Calculated properties

CuC2N2O2 (P-1); r²SCAN+D3(BJ) (remark: not the ground state); net magnetisation per formula unit: 1.00 μ_B
CsCl-type TiCo; PBE; net magnetisation per formula unit: 0.9 μ_B
Sc3InSe4 (P2/m); r²SCAN+rVV10; net magnetisation per formula unit: 0.00 μ_B
Ba3CaCe4As8 (R-3m); r²SCAN+rVV10; net magnetisation per formula unit: 0.00 μ_B
Dy3InSe2 (P-3m1); r²SCAN+rVV10 (remark: 4f moments left out); net magnetisation per formula unit: 0.00 μ_B
CsRbInGaO4 (I-4); HSE06; net magnetisation per formula unit: 0.00 μ_B
Ca3CrN3 (P63/m); r2SCAN (remark: the magnetic order is undecided); net magnetisation per formula unit: 0.00 μ_B
SrIrSb (P213); r2SCAN; net magnetisation per formula unit: 0.00 μ_B
Na4HgVO5 (Cmcm); PBE+U; net magnetisation per formula unit: 0.00 μ_B
Ir2Co8NiRh (C2); MS-B86bl (remark: another spin order may be lower); net magnetisation per formula unit: 16.44 μ_B
AcNiSi3 (I4mm); PBEsol; net magnetisation per formula unit: 0.00 μ_B
Ru4FeAl3 (P4/mmm); PBEsol; net magnetisation per formula unit: 0.00 μ_B
NaPb2SbTe4 (C2/m); r²SCAN+rVV10; net magnetisation per formula unit: 0.00 μ_B
Cd15Be8NbO24 (P1); r2SCAN; net magnetisation per formula unit: 0.00 μ_B
EuRh6Ge4 (P-6m2); PBE+U (remark: another spin order may be lower); net magnetisation per formula unit: 6.95 μ_B
Ba5Bi2S2 (Cmc21); r²SCAN+rVV10; net magnetisation per formula unit: 0.00 μ_B